Calculated properties

1. Ta5VN6 (P-6): SCAN volume of the unit cell 131.5 Å³, number of atoms in the cell 12